First-principles data

Ag4SbSe in P4/mmm / r²SCAN / unscreened free-electron (Drude) plasma energy: 3.64 eV / minimum Drude plasma frequency over polarization directions: 1.87 eV / lowest plasmon energy ħω_pl: 11.97 eV / αs (opaque sample): 55 % / luminous transmittance of a 10 nm thick film: 40 % / spectral width of the hyperbolic regime: 0.43 eV
Sr(PF6)2 in P-4m2 / r2SCAN+rVV10 / Vzz(Sr): -0.62 ×10²¹ V/m² / asymmetry parameter of the electric field gradient at Sr: 0.00 / magnitude of the Sr quadrupole coupling constant: 4.55 MHz / maximum strontium nuclear quadrupole resonance (NQR) frequency: 0.759 MHz / Vzz(P): 0.27 ×10²¹ V/m² / asymmetry parameter of the electric field gradient at P: 0.05
HgZn2S2Se in P3m1 / HSE06 / electron effective mass m*: 0.14 m_0
CaYCuTeSe2 in Cmcm / r2SCAN+rVV10 (remark: elastically unstable) / mass per unit volume: 5.25 g cm⁻³
CuPtO4 in P21/c / r2SCAN+U / average net Bader charge per Cu atom: 1.43 e / average net Bader charge per Pt atom: 1.88 e / average net Bader charge per O atom: -0.83 e
Y2NiGe3 in P6/mmm, neutral Vac_Ni center, 24-atom host supercell / r²SCAN / mean density of states in a window of roughly ±0.4 eV centred on EF: 0.349 states/eV per atom
WMoSTe3 in Cm, As_Te center (site 1 of 3), substituted fraction x = 1/12 / HSE06 / theoretical largest eigenvalue gap in the neighborhood of the Fermi level: 0.289 eV / theoretical energy gap between occupied and unoccupied states: 0.000 eV
Na3PdAs3 in Pnma / r²SCAN / shear modulus: 12 GPa / Young's modulus E: 32 GPa
K4V2O3(SO4)4 in P-1 / r²SCAN / second-order elastic constant C45: 0.3 GPa / second-order elastic constant C46: 0.9 GPa / second-order elastic constant C56: 2.2 GPa
Ti8Ge2Sb in C2/m / r²SCAN / second-order elastic constant C11: 171 GPa / second-order elastic constant C12: 98.9 GPa / second-order elastic constant C13: 58.0 GPa / second-order elastic constant C22: 179 GPa / second-order elastic constant C23: 100 GPa / second-order elastic constant C33: 239 GPa
Sr2RuRhGe2 in P-4m2, neutral Rh_Ge center, 24-atom host supercell / PBEsol / mean density of states in a window of roughly ±0.4 eV centred on EF: 0.567 states/eV per atom
Pr2SmN3 in P-3m1 / r²SCAN / electron effective mass m*: 0.12 m_0